Computed values

trigonal W4S3Se5 in No. 156 by r2SCAN+D3(BJ) => lowest optical phonon at the zone centre (negative if imaginary) 16.12 cm⁻¹
hexagonal TiAs in No. 187, biaxial ε∥ = -2%, (0001) plane by DFT-LDA => lowest optical phonon at the zone centre (negative if imaginary) 259.4 cm⁻¹
tetragonal SrCa2AuN in No. 123 by PET-OMAD-S (machine-learned potential) => lowest optical phonon at the zone centre (negative if imaginary) 31.27 cm⁻¹
monoclinic GaAl2B2N5 in No. 8 by PET-MAD-S 1.6 (machine-learned potential) => lowest optical phonon at the zone centre (negative if imaginary) 181.8 cm⁻¹
monoclinic CuHg2GaTe3S in No. 8, +3.6% biaxial (001) strain at constant perpendicular cell length by r2SCAN meta-GGA => lowest optical phonon at the zone centre (negative if imaginary) 26.75 cm⁻¹
tetragonal Li2TlPO4 in No. 121, under uniaxial strain of -0.5% in the [100] direction by r2SCAN meta-GGA => lowest optical phonon at the zone centre (negative if imaginary) 51.45 cm⁻¹
TaPt8 in I4/mmm, -0.8% uniaxial strain along [100] by EAM (force field) => lowest optical phonon at the zone centre (negative if imaginary) 75.83 cm⁻¹
TaRh2B4 in Immm, -0.75% uniaxial strain along [001] by SevenNet-0 (machine-learned potential) (remark: doubtful: it relaxed to a cell whose proportions differ from the given one's by over 8%) => lowest optical phonon at the zone centre (negative if imaginary) -171.1 cm⁻¹
cubic TaNi2Sn in No. 225 by DFT-LDA => lowest optical phonon at the zone centre (negative if imaginary) 130.4 cm⁻¹
orthorhombic Sc2Se3 in No. 62 by r2SCAN+rVV10 => lowest optical phonon at the zone centre (negative if imaginary) 60.34 cm⁻¹
B19 TiPt in Pmma, +1.12% shear strain between [100] and [010] by MEAM (force field) => lowest optical phonon at the zone centre (negative if imaginary) 95.66 cm⁻¹
tetragonal Ti2Ir in No. 140 by DFT (PBEsol) => lowest optical phonon at the zone centre (negative if imaginary) 72.31 cm⁻¹
rhombohedral Ca2LaTaO6 in No. 148, +1.6% biaxial (0001) strain at constant perpendicular cell length by DFT (PBEsol) => lowest optical phonon at the zone centre (negative if imaginary) 118.2 cm⁻¹, mean electronic relative permittivity 4.420, long-wavelength refractive index (mean over directions) 2.102, birefringence (extraordinary less ordinary index) -0.007
Mg4As2O in I4/mmm by DFT (PBEsol) => lowest optical phonon at the zone centre (negative if imaginary) 117.0 cm⁻¹, mean electronic relative permittivity 9.867, long-wavelength refractive index (mean over directions) 3.141
orthorhombic K3F2Br in No. 71 by DFT (PBEsol) => lowest optical phonon at the zone centre (negative if imaginary) 48.81 cm⁻¹, mean electronic relative permittivity 2.262, long-wavelength refractive index (mean over directions) 1.504
Cd2MgZn3Se6 in P1 by DFT (PBEsol) => lowest optical phonon at the zone centre (negative if imaginary) 41.62 cm⁻¹